DFT results

[DFT-r2SCAN] Fe3O4 (I41md): magnetic moment per formula unit = 4.00 μB
[DFT-PBEsol] hexagonal CuLu3SiS7 (P63, no. 173): total spin moment per formula unit = 0.00 μB
[DFT-r2SCAN] sulfoapatite Ba10P6O24S: total magnetic moment = 0.00 μB per formula unit
[DFT-r2SCAN] cubic IrRuMnTi (F-43m, no. 216): total magnetic moment per formula unit = 0.00 μB
[r2SCAN+U] monoclinic VMgP2O6N (C2, no. 5) (remark: the magnetic order is undecided): magnetic moment per formula unit = 2.00 μB
[r2SCANh] triclinic ZnTm8Pb15Sb8O48 (P1, no. 1) (remark: 4f moments left out): total spin moment per formula unit = 0.00 μB
[r2SCAN+U] monoclinic PdNiBa2O5 (P2/m, no. 10) (remark: the magnetic order is undecided): total spin moment = 0.40 μB/formula unit
[r2SCAN+rVV10] tetragonal CrBe2ZnN4 (I-4, no. 82): total moment μ_tot = 0.00 μB per formula unit
[DFT-r2SCAN] triclinic WVCoN4 (P1, no. 1): magnetic moment per formula unit = 1.67 μB
[DFT-r2SCAN] orthorhombic W2VCAs (Cmcm, no. 63): total magnetic moment = 0.00 μB/formula unit
[DFT-r2SCAN] Lu2CoGe6 (Amm2): magnetic moment = 0.00 μB per formula unit
[DFT-r2SCAN] tetragonal BePtMn (P4/nmm, no. 129): total moment μ_tot = 0.00 μB per formula unit
[AM05] La2CrO4 (I4/mmm) (remark: other calculations of this phase find no net moment): magnetic moment = 2.45 μB per formula unit
[DFT (LDA)] orthorhombic Al4NiPtAgCo (Pmmm, no. 47): magnetic moment = 0.00 μB/formula unit
[DFT (LDA)] orthorhombic TiTaO4 (Cmmm, no. 65): total magnetic moment = 0.00 μB per formula unit
[r2SCAN+rVV10] BaIrP (P213): total magnetic moment = 0.00 μB/formula unit